First-principles data

compound	space group	system	functional	remark	result	experimental value
Ba2Ga6O11	Pnnm	K on Ba's site, site 4g at 0.03 0.15 0	HSE	further charges may be stable	acceptor ionization energy (0/-1) 0.74 eV; E_CBM - E(0/-1) 3.79 eV	-
WMo₃S₂Te₆	Pm, no. 6	neutral molybdenum vacancy (V_Mo) (site 1 of 3), 24 atoms per supercell	r2SCAN+D3(BJ)	-	near-Fermi-level density of states (DOS, window half-width ≈ 0.4 eV) 0.381 states/eV per atom	-
Y2Ni6SiB	R-3m	-	r²SCAN	metallic, and in good metals electrons carry most of the heat	Pugh's ductility index (B/G) 3.00; speed of longitudinal sound waves 5.64 km/s; sound velocity v_T (shear mode) 2.71 km/s; mean sound speed 3.05 km/s; Debye temperature (Θ_D) 378 K; minimum phonon thermal conductivity 1.1 W/m-K	-
LuHAt2	P63/mmc	at 4 GPa	HSE06+BSE	-	BSE refractive index at 589 nm 2.964	-
La₃YO₆	Ia-3, no. 206	chlorine replacing oxygen (Cl_O), in the growth limit that most favours this defect	r2SCAN with HSE06 band edges	further charges may be stable	formation energy for E_F in the middle of the band gap -0.12 eV	-
Ra2BiI	R-3m	-	r2SCAN+rVV10	-	Bi 6s orbital occupancy per atom 1.8; normalized first moment of the occupied Bi 6s projected density of states about the VBM -8.84 eV; Bi 6p orbital occupancy per atom 5.0; normalized first moment of the occupied Bi 6p projected density of states about the VBM -0.41 eV; I 5p orbital occupancy per atom 5.8; normalized first moment of the occupied I 5p projected density of states about the VBM -3.78 eV	-
amorphous Ta36Bi14Te50 oxide	-	-	r2SCAN+rVV10	a learned potential made the glass	Cahill-Pohl lower limit to the thermal conductivity at room temperature 0.62 W/m-K; Cahill-Pohl minimum thermal conductivity at high temperature 0.66 W/m-K; compressional wave velocity 3.36 km/s; transverse elastic wave velocity 1.91 km/s	-
Na2CN2	C2/m	holes	HSE06+SOC	-	peak relaxation-time-normalized power factor at room temperature 26 ×10¹⁰ W/(m K² s); peak relaxation-time-normalized power factor at 600 K 48 ×10¹⁰ W/(m K² s); peak relaxation-time-normalized power factor at 900 K 58 ×10¹⁰ W/(m K² s)	-
(110)-oriented ScNb₄C₄ surface	I4/m, no. 87	Sc-terminated, with NbC beneath	r²SCAN	-	work function Φ 2.70 eV	-
Ga₃BP₄	R3m, no. 160	-1% strain applied along the [0001] axis	r²SCAN	-	softest optical mode frequency at q = 0 (negative if unstable) 72.68 cm⁻¹	-
ordered GaI₀.₈Br₀.₂	I4, no. 79	-	r2SCAN+rVV10	-	hull distance 120 meV/atom; E_coh 2.55 eV/atom; theoretical density 4.65 g/cc; E_form (SOC) -0.294 eV/atom	-
chernovite-(Y) (YAsO₄)	-	oxygen self-interstitial (Oᵢ)	r2SCAN with HSE06 band edges	-	ZPL energy for hole capture by the -1 charge state 3.14 eV; lattice relaxation energy for hole capture by the -1 charge state 2.08 eV; vertical emission energy for radiative hole capture by the -1 state 1.05 eV; full width at half maximum of the emission band at room temperature for hole capture at charge -1 0.82 eV	-
BaCuIn	Pnma	-	r²SCAN	-	avg. Bader vol. (Ba) 28.0 Å3; avg. Bader vol. (Cu) 23.0 Å3; avg. Bader vol. (In) 29.7 Å3	-
Mn3Fe3Si2B	P-62m	-	r²SCAN	-	largest site-resolved magnetic moment 2.93 μB; J_s 1.74 T; absolute value of the spin polarization at E_F 42 %; energy of the lowest non-ferromagnetic order relative to the ferromagnetic state 27 meV per magnetic atom	-
α-quartz SiO₂	P3₂21, no. 154	-	r²SCAN	-	second-order elastic constant C11 86.4 GPa; second-order elastic constant C12 8.5 GPa; second-order elastic constant C13 12.0 GPa; second-order elastic constant C33 106 GPa; second-order elastic constant C44 59.0 GPa; second-order elastic constant C14 18.2 GPa	C11 = 87 GPa (quartz, single crystal, 298 K, adiabatic), C12 = 7.09 GPa (α quartz, single crystal), C13 = 11.9 GPa (α-quartz, 298 K, constant electric field), C33 = 107.2 GPa (quartz, single crystal, 293 K), C44 = 57.8 GPa (α (trigonal), single crystal, 298 K)
In₂BAlAs₄	R3m, no. 160	-	rev-vdW-DF2	-	calculated band-gap energy 0.00 eV	-
Fr₂RbCeCl₆	Fm-3m, no. 225	-	r2SCAN+U	-	E(VB) − E(VB−1) in the spin channel of the valence-band maximum 2.45 eV; depth of the opposite-spin valence-band top below the VBM 2.46 eV	-
V₄ReRu	P4/mmm, no. 123	-	r²SCAN	-	Fermi-level density of states g(E_F) in the presence of SOC 0.55 per eV per atom	-
Bi in place of Si at the interface of CoSi2(111) on Si(111), type B	-	1.95×10¹⁴ per cm²	HSE	the contact is strongly strained; an idealized interface; the same calculation in r2SCAN failed its lab check	interface segregation energy E_seg with respect to bulk Si -0.97 eV; segregation energy from bulk CoSi₂ -1.91 eV; partitioning energy (bulk CoSi₂ minus bulk Si) 0.93 eV	-
AgCuGa2Se4	I-4	-	r²SCAN	-	r2SCAN electronic dielectric constant 8.95	-
Rb₄EuBr₆	R-3c, no. 167	-	r2SCAN+rVV10 shifted to the HSE06 gap	-	long-wavelength refractive index 1.63; high-frequency dielectric constant 2.65; refractive index n (λ = 589 nm) 1.65; optical anisotropy Δn in the long-wavelength limit 0.007; birefringence at 589 nm 0.008; Abbe number (ν_d) 35	-
NbRhGe	P-62m, no. 189	-	r2SCAN+rVV10	without scattering by electrons; metallic, and in good metals electrons carry most of the heat; the lattice part leaves out scattering by electrons, so may be too high	κ_ph,a (300 K, r2SCAN BTE) 4.10 W/m-K; component of the lattice thermal conductivity tensor along b at room temperature (DFT-r2SCAN, BTE) 4.10 W/m-K; c-axis lattice thermal conductivity at room temperature from the Boltzmann transport equation with r2SCAN 5.81 W/m-K; mean κ_lat at room temperature with no phonon–isotope scattering (r2SCAN phonon BTE) 4.70 W/m-K; largest principal value of the r2SCAN BTE lattice thermal conductivity tensor at room temperature 5.81 W/m-K	-
LaNi4Sn2	I4/mcm	-	r²SCAN	-	zz component of the La electric-field-gradient tensor in its principal axis system 18.1 ×10²¹ V/m²; asymmetry parameter of the electric field gradient at La 0.00; abs(C_Q) for La 90.2 MHz; highest zero-field quadrupole resonance frequency of the La nuclei 19.3 MHz; zz component of the Ni electric-field-gradient tensor in its principal axis system -1.90 ×10²¹ V/m²; asymmetry parameter of the electric field gradient at Ni 0.09	-
Pb2(HF2)(PF6)F2	P-1	holes	HSE06+SOC	-	peak relaxation-time-normalized power factor at room temperature 8.1 ×10¹⁰ W/(m K² s); peak relaxation-time-normalized power factor at 600 K 14 ×10¹⁰ W/(m K² s); peak relaxation-time-normalized power factor at 900 K 16 ×10¹⁰ W/(m K² s)	-
fluorite-type HgF₂	-	positive charge carriers (holes)	HSE06+SOC	-	peak relaxation-time-normalized power factor at room temperature 13 ×10¹⁰ W/(m K² s); peak relaxation-time-normalized power factor at 600 K 30 ×10¹⁰ W/(m K² s); peak relaxation-time-normalized power factor at 900 K 34 ×10¹⁰ W/(m K² s)	-
ordered Ta₀.₅Nb₀.₅B₂	Pmmm, no. 47	(1,1) superlattice	r²SCAN	-	calculated band-gap energy 0.00 eV	-
CuCoGeS₄	Imma, no. 74	for T = 600 K	r²SCAN	-	a-axis phonon thermal conductivity κ_ph 5.7 W/m-K; b-axis lattice thermal conductivity 5.2 W/m-K; phonon thermal conductivity parallel to c 5.8 W/m-K	-
BaAg7Zn5	Imm2	-	r²SCAN	-	ħω_p (intraband, unscreened) 5.38 eV; smallest eigenvalue of the unscreened plasma frequency tensor 5.16 eV; plasmonic quality factor −ε_1/ε_2 at 633 nm 1.4; solar absorptance α_s (opaque) 22 %; light transmittance τ_v of a 10 nm layer 32 %; hyperbolic spectral bandwidth Δ(ħω) 0.00 eV	-
Ga₃AlPAs₃	R3m, no. 160	external pressure of 2 GPa	r²SCAN	without LO-TO splitting	highest optical phonon frequency at Γ 395 cm⁻¹	-
Ca3MgGa3	Cmcm	-	r²SCAN	-	electronic density of states at the Fermi level N(E_F) 0.59 per eV per atom	-
La₂Pd₆GeB	R-3m, no. 166	-	r²SCAN	metallic, and in good metals electrons carry most of the heat	Pugh's ductility index (B/G) 3.22; speed of longitudinal sound waves 4.39 km/s; sound velocity v_T (shear mode) 2.06 km/s; mean sound speed 2.32 km/s; Debye temperature (Θ_D) 261 K; minimum phonon thermal conductivity 0.68 W/m-K	-
SrRh₆GeAs₃	P-6m2, no. 187	-	r²SCAN	-	imaginary part of the interband dielectric function at 0.5 eV 48; imaginary part of the interband dielectric function at 0.75 eV 34; imaginary part of the interband dielectric function at 1 eV 22; imaginary part of the interband dielectric function at 1.25 eV 23; imaginary part of the interband dielectric function at 1.5 eV 26; imaginary part of the interband dielectric function at 2 eV 21	-